According to r2SCAN+U, BaMn₂Ti₂O₇ (Imm2) has a mean Bader atomic volume of barium of 23.2 Å^3, a mean Bader atomic volume of manganese of 10.8 Å^3, a mean Bader atomic volume of titanium of 7.5 Å^3 and a mean Bader atomic volume of oxygen of 14.4 Å^3.

According to r2SCAN, SrAg₄As₂ (P4₂/mnm) has a mean Bader atomic volume of strontium of 19.1 Å^3, a mean Bader atomic volume of silver of 19.2 Å^3 and a mean Bader atomic volume of arsenic of 24.3 Å^3.

At the r2SCAN+rVV10 level, C₁₇H₁₆BrNO (P2₁) shows a mean Bader atomic volume of carbon of 10.0 Å^3, a mean Bader atomic volume of hydrogen of 6.4 Å^3, a mean Bader atomic volume of oxygen of 17.9 Å^3, a mean Bader atomic volume of nitrogen of 12.3 Å^3 and a mean Bader atomic volume of bromine of 36.5 Å^3.

At the r2SCAN level, Mg2Pd2Au (C2/m) shows a mean Bader atomic volume of magnesium of 5.7 Å^3, a mean Bader atomic volume of palladium of 22.5 Å^3 and a mean Bader atomic volume of gold of 24.8 Å^3.

At the r2SCAN level, Sc₆PdSb₂ (P6̄2m) shows a mean Bader atomic volume of scandium of 14.1 Å^3, a mean Bader atomic volume of palladium of 38.5 Å^3 and a mean Bader atomic volume of antimony of 40.1 Å^3.

At the r2SCAN+rVV10 level, C₇H₁₅NO₁₀Zn (P1̄) shows a mean Bader atomic volume of nitrogen of 13.1 Å^3, a mean Bader atomic volume of hydrogen of 2.5 Å^3, a mean Bader atomic volume of zinc of 8.9 Å^3, a mean Bader atomic volume of carbon of 8.2 Å^3 and a mean Bader atomic volume of oxygen of 16.6 Å^3.

At the r2SCAN level, La₄NiIr₃ (Pmm2) shows a mean Bader atomic volume of lanthanum of 22.0 Å^3, a mean Bader atomic volume of nickel of 20.7 Å^3 and a mean Bader atomic volume of iridium of 27.2 Å^3.

According to r2SCAN+U, Ti3NbO8 (P2/m) has a mean Bader atomic volume of titanium of 7.0 Å^3, a mean Bader atomic volume of niobium of 9.5 Å^3 and a mean Bader atomic volume of oxygen of 12.4 Å^3.

At the r2SCAN+rVV10 level, Sr₅Bi₃F (I4/mcm) shows a mean Bader atomic volume of strontium of 22.0 Å^3, a mean Bader atomic volume of bismuth of 58.9 Å^3 and a mean Bader atomic volume of fluorine of 16.6 Å^3.

According to r2SCAN, Cs₂CdZnF₆ (Fm3̄m) has a mean Bader atomic volume of cesium of 29.2 Å^3, a mean Bader atomic volume of cadmium of 14.1 Å^3, a mean Bader atomic volume of zinc of 8.8 Å^3 and a mean Bader atomic volume of fluorine of 13.6 Å^3.

According to r2SCAN, FeCoIrGa (F4̄3m) has a mean Bader atomic volume of iron of 10.0 Å^3, a mean Bader atomic volume of cobalt of 11.3 Å^3, a mean Bader atomic volume of iridium of 19.1 Å^3 and a mean Bader atomic volume of gallium of 10.8 Å^3.

At the r2SCAN+rVV10 level, BaCa3Pt (I4mm) shows a mean Bader atomic volume of barium of 40.0 Å^3, a mean Bader atomic volume of calcium of 30.4 Å^3 and a mean Bader atomic volume of platinum of 63.7 Å^3.

At the r2SCAN level, Sc₂Ti₂CBi₂ (I4/mmm) shows a mean Bader atomic volume of scandium of 12.3 Å^3, a mean Bader atomic volume of titanium of 11.5 Å^3, a mean Bader atomic volume of carbon of 14.9 Å^3 and a mean Bader atomic volume of bismuth of 38.2 Å^3.

According to r2SCAN+rVV10, Rb₂K₅O₂Br₃ (I4/mmm) has a mean Bader atomic volume of rubidium of 30.5 Å^3, a mean Bader atomic volume of potassium of 21.6 Å^3, a mean Bader atomic volume of oxygen of 20.2 Å^3 and a mean Bader atomic volume of bromine of 48.2 Å^3.

According to r2SCAN+rVV10, KCuS (Pnma) has a mean Bader atomic volume of potassium of 23.2 Å^3, a mean Bader atomic volume of copper of 24.2 Å^3 and a mean Bader atomic volume of sulfur of 35.6 Å^3.

At the r2SCAN+rVV10 level, RbPbPaS4 (Imma) shows a mean Bader atomic volume of rubidium of 28.6 Å^3, a mean Bader atomic volume of lead of 26.4 Å^3, a mean Bader atomic volume of protactinium of 19.1 Å^3 and a mean Bader atomic volume of sulfur of 34.0 Å^3.